Calculated properties

Crystal; Space group; Method; Raman shift Δν̃ of the most intense peak [cm-1]; Area fraction of the most intense Raman line in per cent; Raman scattering efficiency S of the strongest mode [×10⁻⁹ per cm per sr]; Total Raman efficiency S_tot [×10⁻⁹ per cm per sr]; Average electronic contribution to the dielectric constant
Pr4O4Se3; Amm2, #38; r²SCAN; 212; 76; 160000; 210000; 7.17